CsYPuBr₆ [P-31c, #163] by r2SCAN+rVV10 => energy above hull 54 meV/atom, cohesive energy 3.96 eV/atom, density 4.25 g/cm³, formation energy with spin-orbit coupling -1.954 eV/atom
C14 CrBe₂ by r2SCAN => energy above hull 12 meV/atom, cohesive energy 3.96 eV/atom, density 4.09 g/cm³ [experiment: density 4.34 g/cm³ (X-ray density)]
Sr2GdOsO6 [C2/m] by r2SCAN => energy above hull 6 meV/atom, cohesive energy 5.97 eV/atom, density 7.28 g/cm³, formation energy with spin-orbit coupling -2.699 eV/atom
InGa₂AlO₆ [C2/c, #15] by r2SCAN => energy above hull 38 meV/atom, cohesive energy 5.17 eV/atom, density 5.69 g/cm³